Formula & Space group & Method & Average electron effective mass [m_0] \\
\hline
Li$_2$ThSnBr$_8$ & P-1, No. 2 & r²SCAN+rVV10 & 2.20 \\
PbNiSi$_2$O$_6$ & C2/c, No. 15 & r²SCAN+U & 22.00 \\
BaYOsO$_6$ & P312, No. 149 & r²SCAN & 3.60 \\
SnGeS2 & Pmc21 & r²SCAN+rVV10 & 0.40 \\